At the PBE level, Pb$_{2}$ZrHfO$_{6}$ (space group R3m) shows a volume of the unit cell (hexagonal axes) of 444.9 Å³ and a number of formula units Z of 3.
At the r2SCAN+U level, Cu$_{5}$FeRh$_{6}$O$_{13}$ (space group P3m1) shows a conventional cell volume of 291.2 Å³ and a number of formula units Z of 1.
At the r2SCAN+SOC level, Sc$_{6}$AlSn (space group P4/mmm) shows a conventional cell volume of 178.4 Å³, a number of formula units Z of 1 and a volume per atom of 22.30 Å³.
According to r2SCAN+rVV10, VBi3 (space group Cmce) has a cell volume V of 849.6 Å³ and a number of atoms in the cell of 32.
At the r2SCAN level, Sr$_{2}$SnPbO$_{6}$ (space group P4/mmm) shows a cell volume of 142.5 Å³, a number of atoms in the cell of 10 and a volume per atom of 14.25 Å³.
At the PBEsol level, MnGaSn (space group I4/mmm) shows a volume of the conventional unit cell (12 atoms) of 203.0 Å³.
According to r2SCAN, MgCuPtAl (space group F-43m) has a unit cell volume (16 atoms) of 229.8 Å³ and a volume per atom of 14.36 Å³.
According to PBEsol, Cs$_{2}$SrCl$_{4}$ (space group I4/mmm) has a conventional cell volume (Z = 2) of 533.4 Å³ and a volume per atom of 38.10 Å³.